Simulation summary

SiB3N3H4 in C2 by HSE06 => calculated minimum direct energy gap 5.91 eV